Simulation summary

| Crystal | Space group | Functional | Result |
|---|---|---|---|
| Ba4Hf2O11Sc2 | I4/mmm | DFT (r2SCAN) | volume of the unit cell 580.3 Å³; number of atoms in the cell 38 |
| Ca2GeSiZn2 | P-6m2 | DFT-PBEsol | cell volume (6 atoms) 123.9 Å³ |
| MnGeO4 | I41md | r2SCAN+rVV10 | volume of the conventional unit cell (Z = 4) 221.5 Å³; volume per atom 9.230 Å³ |
| GePdPt | P4/nmm | hybrid DFT (HSE06) | unit cell volume 94.61 Å³; number of atoms in the cell 6; volume per atom 15.77 Å³ |
| CoO6Pb2Ta | Fm-3m | r2SCAN+U | volume of the unit cell (40 atoms) 480.4 Å³ |
| FeSn3Ge8Te12 | P1 | r2SCAN+rVV10 | cell volume 680.4 Å³; number of formula units Z 1; volume per atom 28.35 Å³ |
| GeMgPdPt | Pmmm | DFT (LDA) | unit cell volume (Z = 1) 58.78 Å³; volume per atom 14.70 Å³ |
| HoRbSe2 | R-3m | r2SCAN+rVV10 | cell volume (hexagonal axes, Z = 3) 356.2 Å³ |
| Nb2Au | C2/m | r2SCAN+rVV10 | cell volume V (12 atoms) 211.7 Å³ |
| LiP3Si2 | Cmc2_1 | hybrid DFT (HSE06) | volume of the conventional unit cell (24 atoms) 455.8 Å³ |
| Fe2P-type GePt2 | - | hybrid DFT (HSE06) | cell volume 137.7 Å³; number of formula units Z 3; volume per atom 15.30 Å³ |
| ZrTiN2 | R-3m | DFT (LDA) | volume of the conventional unit cell (hexagonal axes) 124.5 Å³; number of atoms in the cell 12; volume per atom 10.37 Å³ |
| cubic BaO3Zr | Pm-3m | r2SCANh | volume of the conventional unit cell (5 atoms) 73.90 Å³; volume per atom 14.78 Å³ |
| Cu2InGaSe4 | I-4 | LDA+U | volume of the unit cell 367.1 Å³; number of formula units Z 2 |
| Pr3RuO7 | Amm2 | DFT (r2SCAN) | cell volume (Z = 4) 629.6 Å³ |
| Ga4Ir4Y3 | Immm | DFT-PBE | cell volume 415.6 Å³; number of atoms in the cell 22; volume per atom 18.89 Å³ |